Calculated properties

r2SCAN meta-GGA predicts that Sr3MoO6 in R-3 has a total magnetic moment of 0.00 μB per formula unit.
r2SCAN meta-GGA predicts that trigonal Pb3MnBi2O9 in P-3m1, no. 164 (remark: another spin order may be lower) has a total magnetic moment of 3.23 μB per formula unit.
r2SCAN meta-GGA gives orthorhombic ScMgNi2H6 in Amm2, no. 38 (remark: the magnetic order is undecided) a total magnetic moment of 1.16 μB per formula unit.
r2SCAN meta-GGA predicts that orthorhombic Zr3W2NiSi3 in Amm2, no. 38 has a total magnetic moment of 0.00 μB per formula unit.
r²SCAN+rVV10 gives LiScSe2 in R-3m a total magnetic moment of 0.00 μB per formula unit.
DFT (PBEsol) predicts that tetragonal LaPt2CdIn in I-4m2, no. 119 has a total magnetic moment of 0.00 μB per formula unit.
r2SCAN meta-GGA gives tetragonal HfCuSi2 in P4/nmm, no. 129 a total magnetic moment of 0.00 μB per formula unit.
HSE06 hybrid DFT gives monoclinic Cu5Co2Ni5 in C2/m, no. 12 (remark: another spin order may be lower) a total magnetic moment of 7.79 μB per formula unit.